At the HISS level, orthorhombic Ge2Si5C in Pmm2, no. 25 shows a volume of the unit cell of 141.7 Å³ and a number of formula units Z of 1.
According to DFT (PBE), K2TaNbO6 in R3m has a volume of the unit cell (hexagonal axes) of 397.1 Å³ and a number of formula units Z of 3.
At the r2SCAN meta-GGA level, Ba3Ir(CN)3 in P63/m shows a volume of the unit cell (Z = 2) of 430.8 Å³.
At the DFT (PBEsol) level, triclinic ordered Zr0.5Ti0.5Si2 in P-1, no. 2 shows a volume of the unit cell (12 atoms) of 182.4 Å³.